ScSeS [P21] by DFT (r2SCAN) => interband ε2 (0.5 eV) 0.02, interband ε2 (0.75 eV) 0.02, interband ε2 (1 eV) 0.03, interband ε2 (1.25 eV) 0.17, interband ε2 (1.5 eV) 0.30, interband ε2 (2 eV) 0.96
cesium neodymium molybdenum oxide Cs3NdMo3O12 [Pnma] by r2SCAN shifted to the HSE06 gap => refractive index at 589 nm (along a) 1.84, refractive index at 589 nm (along b) 1.86, refractive index at 589 nm (along c) 1.87
cubic double perovskite MoMgSr2O6 by HSE06+BSE => binding energy of the lowest direct exciton 1.170 eV
CaO2 [C2/c], holes by r2SCAN+SOC => Seebeck coefficient at 900 K (doping 1e+18 per cm³) 745 μV/K, Seebeck coefficient at 900 K (doping 1e+19 per cm³) 547 μV/K, Seebeck coefficient at 900 K (doping 1e+20 per cm³) 353 μV/K, Seebeck coefficient at 900 K (doping 1e+21 per cm³) 184 μV/K
ZnSnP2(101) [I-42d]/RuAs2(001) [Pnnm] heterointerface by r2SCAN+rVV10 with HSE06 band edges => valence offset (film less substrate) -0.13 eV, conduction offset (film less substrate) 0.59 eV
KAuI4O12(100) surface [C2], a half-occupied layer of O termination above a half-occupied layer of O and I by DFT (r2SCAN) => outer atoms move out from slab middle (O) 0.11 Å
manganese chromium telluride Mn3CrTe4 [P-3m1] by DFT (r2SCAN) => volume 24.0 Å³ per atom
molybdenum carbide Mo7C2 [P21/c] by DFT (r2SCAN) => density 9.48 g/cm³, energy above competing phases 50 meV/atom, cohesive energy 6.11 eV/atom, states at Fermi level 0.55 per eV per atom
BaAg2SnS4 [I222], at 300 K by DFT (r2SCAN) => frequency below which heat is carried in 100 nm grains (50%) 30 cm-1, frequency below which heat is carried in 100 nm grains (90%) 172 cm-1
In3GaAs2Sb2 [Pmm2] by DFT (LDA) => lowest optical phonon at the zone centre (negative if imaginary) 36.56 cm⁻¹
potassium sodium calcium chloride KNaCa2Cl6 [R3] by r2SCAN+rVV10 => field gradient Vzz (K) 1.40 ×10²¹ V/m², field gradient's asymmetry (K) 0.00, quadrupole coupling size (K) 2.05 MHz, highest NQR line (K) 1.02 MHz, field gradient Vzz (Na) 0.21 ×10²¹ V/m², field gradient's asymmetry (Na) 0.00
Tb2O2Te(101) [I4/mmm] covered by TiN(100) [Fm-3m], lattice match 2 by r2SCAN+rVV10 with HSE06 band edges (remark: this method failed a lab check: a barrier's change between two metals on one substrate; 4f levels left out) => electron barrier 0.613 eV, hole barrier 1.15 eV